Simulation summary

Ca₂Mg₃Ga (Cm, monoclinic)
functional: DFT (r2SCAN)
field gradient Vzz (Ga): -3.28 ×10²¹ V/m²
field gradient's asymmetry (Ga): 0.77
quadrupole coupling size (Ga): 13.6 MHz
highest NQR line (Ga): 7.42 MHz

ScHfIr4Si2 (Amm2)
functional: DFT (r2SCAN)
field gradient Vzz (Sc): -1.21 ×10²¹ V/m²
field gradient's asymmetry (Sc): 0.32
quadrupole coupling size (Sc): 6.46 MHz
highest NQR line (Sc): 1.37 MHz